With HSE, we obtain for Pt3La2Si (Pmm2, #25) a unit cell volume (Z = 1) of 133.6 Å³. Calculations on Ni7CoSi4 (P-3m1, #164) with r²SCAN+rVV10 yield a unit cell volume of 126.4 Å³, a number of formula units Z of 1 and a volume per atom of 10.54 Å³. With r²SCAN, we obtain for Zn2Rh4HfSi (P4/mmm, #123) a unit cell volume (Z = 1) of 111.4 Å³. Calculations on NaNO2 (Imm2, #44) with PET-OMAD-S (machine-learned potential) yield a unit cell volume (8 atoms) of 107.2 Å³ and a volume per atom of 13.40 Å³. With r²SCAN, we obtain for Mo2ZrTiSi4 (Pm) a unit cell volume of 120.4 Å³, a number of formula units Z of 1 and a volume per atom of 15.05 Å³. Calculations on ScLaO3 (P63/mmc, #194) with SevenNet-0+D3(BJ) (machine-learned potential) yield a unit cell volume (10 atoms) of 150.5 Å³. With LDA, we obtain for HgCa2O3 (R-3m, #166) a unit cell volume (hexagonal axes) of 273.8 Å³ and a number of formula units Z of 3. With r²SCAN, we obtain for LaBeTiN3 (P21/m) a unit cell volume of 140.8 Å³ and a number of formula units Z of 2. With LDA, we obtain for ZnCdSeTe (Pmm2, #25) a unit cell volume of 99.19 Å³ and a number of atoms in the cell of 4. Calculations on PdK2Br3Cl (Amm2, #38) with SevenNet-l3i5 (machine-learned potential) yield a unit cell volume (14 atoms) of 487.9 Å³. With GGA-PBE, we obtain for alamosite (PbSiO3) a unit cell volume of 944.4 Å³ and a number of formula units Z of 12. Calculations on TiZr2Ba3O9 (P-3m1, #164) with GGA-PBE yield a unit cell volume of 215.4 Å³ and a number of formula units Z of 1.